Calculated properties

crystal, symmetry, system, lab value, theory, remark, result
RuAl(110)/SrF₂(110) (fluorite structure) interface, -, -, -, r²SCAN+rVV10, this method failed a lab check: a work of adhesion's change between two substrates, ideal work of separation (W_sep) 0.54 J m-2; work of adhesion (capped at twice the metal surface energy) 0.54 J m-2; θc 143 deg
Sr₂PtSbN, "P4/mmm, #123", -, -, r²SCAN+rVV10, -, Pt 5d orbital occupancy per atom 8.5; occupied Pt 5d band center relative to the Fermi level -3.74 eV; Sb 5s orbital occupancy per atom 1.8; occupied Sb 5s band center relative to the Fermi level -8.74 eV; Sb 5p orbital occupancy per atom 4.6; occupied Sb 5p band center relative to the Fermi level -1.77 eV
BaSr₂Pt, "Cmcm, #63", -, -, r²SCAN+rVV10, -, unscreened plasma energy of the conduction electrons 2.01 eV; lowest principal unscreened plasma frequency 1.93 eV; lowest plasmon energy 7.72 eV; plasmonic figure of merit −ε′/ε″ at 633 nm 0.51; absorptance averaged over the solar spectrum in the opaque limit 45 %; visible light transmittance of a 10 nm film 49 %
Al5N2P3, R3m, -, -, GGA-PBEsol, without LO-TO splitting, highest optical phonon frequency at Γ 697 cm⁻¹
YCu₆O₈, "Fm3̄m, #225", single silicon impurity atom, -, r²SCAN, it replaces Cu; with a chemical potential of -0.44 eV for the replaced atom, enthalpy of solution from the pure element -3.84 eV
K₄MnNp₃Te₈, "R3̄m, #166", Mössbauer hyperfine parameters of 237Np, -, r²SCAN+rVV10, -, Np isomer shift δ (vs. NpAl₂) 17 mm/s
Zr3MoPt2, P4/mmm, -, -, TPSS, -, DOS within ~0.2 eV of EF 0.901 states/eV per atom
K₂HgSnS₄, "C2, #5", -, -, r²SCAN+rVV10, -, average QTAIM atomic volume of K 21.0 Å^3; average QTAIM atomic volume of Hg 25.1 Å^3; average QTAIM atomic volume of Sn 18.1 Å^3; average QTAIM atomic volume of S 32.3 Å^3
C₂₀H₂₀N₄, "P1̄, #2", -, -, r²SCAN+rVV10, -, me* (DOS) 6.7 m_0; electron effective density of states (Nc) at 300 K 4.3e+20 per cm³; energy difference between the first and second conduction bands 0.20 eV; hole effective mass 22 m_0; hole density-of-states effective mass 13 m_0; valence-band effective DOS at 300 K 1.1e+21 per cm³
PbN₂Cl₂, "C2/m, #12", -, -, r²SCAN+rVV10, -, Cl 3p orbital occupancy per atom 5.5; occupied Cl 3p band center relative to the valence band maximum -1.67 eV
AlPd₂, "I4/mmm, #139", -, -, GGA-PBEsol, -, frequency of the lowest Γ-point optical mode (negative values denote imaginary frequencies) 121.8 cm⁻¹
SrSc₄Au₅, "P4/mmm, #123", -, -, r²SCAN, -, average QTAIM atomic volume of Sr 18.9 Å^3; average QTAIM atomic volume of Sc 11.0 Å^3; average QTAIM atomic volume of Au 28.9 Å^3
Eu₂Sc₂Sn₂O, "I4/mmm, #139", -, -, r²SCAN, -, absolute value of the nuclear quadrupole coupling constant of scandium 5.96 MHz; highest nuclear quadrupole resonance frequency of scandium 1.28 MHz; Sn-site Vzz -0.55 ×10²¹ V/m²; tin electric field gradient (EFG) asymmetry parameter 0.00; O-site Vzz -0.24 ×10²¹ V/m²; oxygen electric field gradient (EFG) asymmetry parameter 0.00
CoNiZnGe(110) surface, "F4̄3m, #216", thickness t = 4.0 Å, -, HSE, -, WF 4.57 eV
Ag₂Au₆Si, "P6̄2m, #189", -, -, r²SCAN, -, L* 87; a* -1; yellowness (b*) 11; chroma (C*ab) 11
Er2FeC4, Ibam, -, -, r²SCAN, "metallic, and in good metals electrons carry most of the heat", Pugh's ratio B/G 2.19; longitudinal sound velocity 5.56 km/s; transverse sound velocity 2.96 km/s; average sound speed v_avg 3.31 km/s; characteristic Debye temperature Θ 425 K; minimum lattice thermal conductivity κ_min 1.2 W m-1 K-1
F4̄3m AlAs(110) grown on P4̄m2 InGaAs₂(112) [zincblende (110)], -, -, -, r²SCAN+rVV10, -, separation work 1.71 J m-2; minimum film–substrate interatomic distance 2.45 Å; interface dipole 0.04 eV
Hf₃Fe₂Rh, "P4/mmm, #123", -, -, r²SCAN, -, stiffness matrix element C11 280 GPa; stiffness matrix element C12 113 GPa; stiffness matrix element C13 111 GPa; stiffness matrix element C33 273 GPa; stiffness matrix element C44 64.1 GPa; stiffness matrix element C66 70.7 GPa
RaOsO3, P63/mmc, -, -, r²SCAN, -, Fermi-level DOS projected onto Ra 6d orbitals (per eV per Ra atom) 0.027; Fermi-level DOS projected onto Os 5d orbitals (per eV per Os atom) 0.80; Fermi-level DOS projected onto O 2p orbitals (per eV per O atom) 0.12
C₆O₂F₄, "P2₁/c, #14", Ga replacing C (Ga_C), -, "r²SCAN+rVV10, against HSE06's band edges", -, donor depth below Ec 1.78 eV; depth of the defect's deepest level from the nearer band edge 0.95 eV
Rb2BaPt2(CN)8, P4/mmm, -, -, HSE, -, calculated energy gap 2.78 eV
ScTiRh, "P4/nmm, #129", -, -, r²SCAN, -, 400–700 nm absorption cross section per volume of a sphere in water in the small-particle limit 16 μm²/μm³; 700–1350 nm absorption cross section per volume of a sphere in water in the small-particle limit 4.6 μm²/μm³
rhombohedral LiNbO₃, "R3c, #161", -, thermal conductivity 4.18 W/(m K), Boltzmann equation in the hybrid HSE06, -, "fractional contribution of the wave-like channel to κph at T = 300 K (BTE, HSE06 force constants) 12.15 %; anisotropy factor κ_lat(max)/κ_lat(min) at T = 300 K from the BTE with the HSE06 hybrid functional 1.39; HSE06 Boltzmann-transport lattice thermal conductivity κl along the poorest-conducting direction at 300 K 3.57 W m-1 K-1; phonon ⟨Γ/ω⟩ at 300 K (HSE06, BTE) 3.51 %; average lattice thermal conductivity at 300 K (HSE06) 4.03 W m-1 K-1"
ScNbCo₂Bi₂(001) surface, "Pmn2₁, #31", "outermost layer half a plane of Co, subsurface ScBi, from the bulk band edges", -, HSE, -, surface IP 4.02 eV